Computed values

Calculations on LaPdAl4Ge2 (space group R-3m) with r2SCAN yield an elastic constant (C11) of 167 GPa, an elastic constant (C12) of 53.5 GPa, an elastic constant (C13) of 47.6 GPa, an elastic constant (C33) of 164 GPa, an elastic constant (C44) of 45.4 GPa and an elastic constant (C14) of 13.1 GPa.